Calculated properties

triclinic Rh(SO4)F (P-1, No. 2) was studied in r2SCAN, where its Froehlich coupling parameter of the electron polaron equals 2.03, its polaron binding energy for electrons equals 177 meV, its effective mass of the electron polaron equals 5.2 m_0 and its mean polar LO phonon energy equals 85 meV. CuZn2GaS4 (I-42m) was studied in r2SCAN, where its Froehlich coupling parameter of the electron polaron equals 0.386, its polaron binding energy for electrons equals 16 meV, its effective mass of the electron polaron equals 0.20 m_0, its Frohlich coupling strength for holes equals 0.849, its E_b (hole polaron) equals 35 meV and its mean polar LO phonon energy equals 41 meV. cubic Cs2GeCl6 (cesium hexachlorogermanate) (Fm-3m, No. 225) was studied in r²SCAN+rVV10 and r²SCAN, where its Froehlich coupling parameter of the electron polaron equals 2.86, its polaron binding energy for electrons equals 68 meV, its effective mass of the electron polaron equals 1.1 m_0, its Frohlich coupling strength for holes equals 5.96 and its mean polar LO phonon energy equals 23 meV. Within r2SCAN, tetragonal La2MgO2Se2 (P-4m2, No. 115) is found to have a Froehlich coupling parameter of the electron polaron of 2.49, a polaron binding energy for electrons of 98 meV, a Frohlich coupling strength for holes of 3.16, an E_b (hole polaron) of 125 meV and a mean polar LO phonon energy of 38 meV.